Computed values

CdBe2HgSe4 [I-42m] was studied in HSE, where its unit cell volume equals 360.0 Å³ and its number of formula units Z equals 2.
Within PET-OMAD-S (machine-learned potential), Sr2Pd4ZnGe3 [P-4m2] is found to have a volume of the unit cell (10 atoms) of 192.4 Å³.
Within r²SCAN, Cs2K8U5O20 [C2/m] is found to have a cell volume V (70 atoms) of 1283 Å³.
Within GGA-PBEsol, PtPdNi2Ge4 [Pm] is found to have a cell volume V of 117.3 Å³, a number of atoms in the cell of 8 and a volume per atom of 14.66 Å³.
Al2Sn2SeS3 [Fmm2] was studied in GGA-PBEsol, where its cell volume V equals 753.7 Å³ and its number of formula units Z equals 4.
Within r2SCAN+rVV10, Rb2Zn2SnTe4 [C2/m] is found to have a volume of the unit cell of 603.4 Å³, a number of formula units Z of 2 and a volume per atom of 33.52 Å³.
Within MACE-MPA-0 (machine-learned potential), AlB2-type ZrB2 is found to have a volume of the conventional unit cell of 31.32 Å³ and a number of atoms in the cell of 3.
Y2ScInN4 [P4/mmm] was studied in GGA-PBEsol, where its unit cell volume equals 105.7 Å³ and its number of formula units Z equals 1.